Computed values

a learned potential, quasi-harmonic to first order, at constant pressure, on a structure that the potential relaxed and DFT didn't predicts that Ti5CN4 (R-3m) has a molar heat capacity C<sub>p</sub> at 300 K using a machine-learning force field of 181 J/(mol K).